monoclinic MnVP2O7 in C2 was studied in r2SCAN with spin–orbit coupling, where its magnetocrystalline anisotropy constant equals 0.075 MJ/m³, its magnetocrystalline energy equals 0.029 meV per magnetic atom and its spin contribution to the magnetization equals 0.19 T.
Substitutional sulfur on the phosphorus site in triclinic NaP15 in P-1 (Wyckoff position 2i (0.11, 0.91, 0.35)) was studied in r2SCAN+rVV10 with HSE06 band edges, where its ZPL (h⁺ capture at q = 0) equals 1.52 eV and its average vibrational quantum for hole capture by a center of charge 0 equals 21 meV.
SrMg2WN4 in Pmn21 (at 600 K) was studied in r²SCAN, where its heat-carrier mean free path (median) equals 47 nm, its median group speed of heat-conducting phonon modes equals 3.0 km/s and its median lifetime of heat-carrying phonons equals 12 ps.
Within r²SCAN, tetragonal Ta5Nb4Rh in P4/mmm (remark: metallic, and in good metals electrons carry most of the heat) is found to have a ratio of bulk to shear moduli (K/G) of 3.92, a v_l of 4.55 km/s, a sound velocity v_T (shear mode) of 1.98 km/s, a Debye sound velocity v_D of 2.24 km/s, a Debye temperature of 257 K and a minimum lattice thermal conductivity κ_min of 0.70 W/mK.
Within r²SCAN, trigonal Sc3CSbN in P-3m1 is found to have a bandwidth of hyperbolic dispersion of 0.09 eV and a mean interband ε″ (800–2500 nm) of 27.
the (10-10) trigonal Ga2Al4O9 surface in P-3c1 (O termination above Al2O2, from the bulk band edges) was studied in r²SCAN, where its surface electron affinity χ equals 2.48 eV.
monoclinic C13H16O3 in P21 was studied in r2SCAN+rVV10, where its mean atomic volume equals 8.4 Å3/atom.
hexagonal Zr4RuAlC2 in P-6m2 was studied in r²SCAN, where its mean atomic volume equals 16.5 Å3/atom.
Within r2SCAN+D3(BJ), triclinic C2H7N3O2 in P-1 (P = 4 GPa) (remark: without LO-TO splitting) is found to have a top zone-centre optical mode of 3324 cm⁻¹.
Within r²SCAN, hexagonal YCoP in P63/mmc is found to have a total magnetic moment per atom of 0.17 μB/atom.
Within HSE, CoTe2 in P-3m1 is found to have an electronic DOS in a window of about ±0.2 eV centered on the Fermi energy of 0.334 states/eV per atom.
Pt2Si(112) grown on BP(110) was studied in r2SCAN+rVV10 (remark: this method failed a lab check: work of separation), where its work of separation equals 2.20 J/m^2.